Calculated properties

As2Se3 (space group R-3m) was studied in HSE06 with spin–orbit coupling, where its intrinsic thermopower at 600 K with a scattering rate proportional to the density of states equals -578 μV/K and its intrinsic thermopower at 900 K with a scattering rate proportional to the density of states equals -377 μV/K. bismuth diselenide (space group C2/m) was studied in r2SCAN with spin–orbit coupling (remark: The undoped crystal's own electrons and holes change the coefficient by 10 μV/K or more up to 10¹⁸ per cm³ at 600 K and up to 10¹⁹ at 900 K, and the second set's often at heavier doping and lower temperature too. Those values hang on the gap, and on giving electrons and holes the same relaxation time. r2SCAN usually makes a gap too narrow. HSE06 gives these bands a gap of 0.99 eV), where its intrinsic thermopower at 600 K with a scattering rate proportional to the density of states equals -522 μV/K and its intrinsic thermopower at 900 K with a scattering rate proportional to the density of states equals -345 μV/K. ordered W0.25Mo0.75Se2 (space group P-6m2) was studied in r2SCAN with spin–orbit coupling (remark: The undoped crystal's own electrons and holes change the coefficient by 10 μV/K or more up to 10¹⁸ per cm³ at 900 K, and the second set's often at heavier doping and lower temperature too. Those values hang on the gap, and on giving electrons and holes the same relaxation time. r2SCAN usually makes a gap too narrow), where its intrinsic thermopower at 600 K with a scattering rate proportional to the density of states equals 383 μV/K and its intrinsic thermopower at 900 K with a scattering rate proportional to the density of states equals 332 μV/K. Within r2SCAN with spin–orbit coupling, C16H8Cl2Cu2N4O2 (space group P-1) (remark: The undoped crystal's own electrons and holes change the coefficient by 10 μV/K or more up to 10¹⁹ per cm³ at 300 K, up to 10²⁰ at 600 K and up to 10²¹ at 900 K, and the second set's often at heavier doping and lower temperature too. Those values hang on the gap, and on giving electrons and holes the same relaxation time. r2SCAN usually makes a gap too narrow. HSE06 gives these bands a gap of 0.80 eV; The holes are so heavy that they may hop rather than move in bands, which the calculation assumes) is found to have an intrinsic thermopower at 600 K with a scattering rate proportional to the density of states of 146 μV/K and an intrinsic thermopower at 900 K with a scattering rate proportional to the density of states of 169 μV/K. TiRhBi (space group F-43m) was studied in r2SCAN with spin–orbit coupling (remark: The undoped crystal's own electrons and holes change the coefficient by 10 μV/K or more up to 10¹⁹ per cm³ at 900 K, and the second set's often at heavier doping and lower temperature too. Those values hang on the gap, and on giving electrons and holes the same relaxation time), where its intrinsic thermopower at 600 K with a scattering rate proportional to the density of states equals 535 μV/K and its intrinsic thermopower at 900 K with a scattering rate proportional to the density of states equals 429 μV/K. Rb2PtAs2 (space group Cmcm) was studied in r2SCAN with spin–orbit coupling (remark: The undoped crystal's own electrons and holes change the coefficient by 10 μV/K or more up to 10¹⁹ per cm³ at 600 K and up to 10²⁰ at 900 K, and the second set's often at heavier doping and lower temperature too. Those values, of which some even have their sign reversed, hang on the gap, and on giving electrons and holes the same relaxation time. r2SCAN usually makes a gap too narrow), where its intrinsic thermopower at 600 K with a scattering rate proportional to the density of states equals 99 μV/K and its intrinsic thermopower at 900 K with a scattering rate proportional to the density of states equals 107 μV/K. ErPtSb (space group F-43m) was studied in HSE06 hybrid DFT, where its intrinsic thermopower at 600 K with a scattering rate proportional to the density of states equals -445 μV/K and its intrinsic thermopower at 900 K with a scattering rate proportional to the density of states equals -143 μV/K. Within r2SCAN with spin–orbit coupling, AlSiP (space group P3m1) is found to have an intrinsic thermopower at 600 K with a scattering rate proportional to the density of states of -412 μV/K and an intrinsic thermopower at 900 K with a scattering rate proportional to the density of states of -292 μV/K. Within r2SCAN with spin–orbit coupling, IrSbS4 (space group C2/m) (remark: The undoped crystal's own electrons and holes change the coefficient by 10 μV/K or more up to 10¹⁸ per cm³ at 900 K, and the second set's often at heavier doping and lower temperature too. Those values hang on the gap, and on giving electrons and holes the same relaxation time. r2SCAN usually makes a gap too narrow. HSE06 gives these bands a gap of 1.78 eV) is found to have an intrinsic thermopower at 600 K with a scattering rate proportional to the density of states of -786 μV/K and an intrinsic thermopower at 900 K with a scattering rate proportional to the density of states of -400 μV/K. HgBeTe2 (space group Cm) was studied in HSE06 with spin–orbit coupling, where its intrinsic thermopower at 900 K with a scattering rate proportional to the density of states equals 130 μV/K. TlInS2 (space group R-3m) was studied in r2SCAN with spin–orbit coupling (remark: The undoped crystal's own electrons and holes change the coefficient by 10 μV/K or more up to 10¹⁸ per cm³ at 900 K, and the second set's often at heavier doping and lower temperature too. Those values hang on the gap, and on giving electrons and holes the same relaxation time. r2SCAN usually makes a gap too narrow. HSE06 gives these bands a gap of 1.21 eV), where its intrinsic thermopower at 600 K with a scattering rate proportional to the density of states equals -79 μV/K and its intrinsic thermopower at 900 K with a scattering rate proportional to the density of states equals 0 μV/K. Ca3SiO (space group Imma) was studied in r2SCAN with spin–orbit coupling (remark: The undoped crystal's own electrons and holes change the coefficient by 10 μV/K or more up to 10¹⁸ per cm³ at 600 K and up to 10¹⁹ at 900 K, and the second set's often at heavier doping and lower temperature too. Those values hang on the gap, and on giving electrons and holes the same relaxation time. r2SCAN usually makes a gap too narrow. HSE06 gives these bands a gap of 0.58 eV), where its intrinsic thermopower at 300 K with a scattering rate proportional to the density of states equals -72 μV/K, its intrinsic thermopower at 600 K with a scattering rate proportional to the density of states equals -30 μV/K and its intrinsic thermopower at 900 K with a scattering rate proportional to the density of states equals -8 μV/K.